Simulation summary

DFT-PBEsol run on Nb2RuCo (space group P4/mmm) finished: calculated electronic band gap = 0.00 eV